First-principles data

Compound; Symmetry; Functional; Energy above hull (E_hull) [meV per atom]; Cohesion energy [eV per atom]; DOS(EF) [per eV per atom]; γ_bare [mJ/(mol K²)]; Crystal density [g cm⁻³]; Formation enthalpy with spin-orbit coupling [eV per atom]
Ga3Au4La; P4/mmm, #123; r2SCAN; 37; 3.78; 0.44; 8.40; 11.72; -0.521